r²SCAN predicts that LaPdPt2 in R-3m has a density of states at the Fermi level of 0.64 per eV per atom.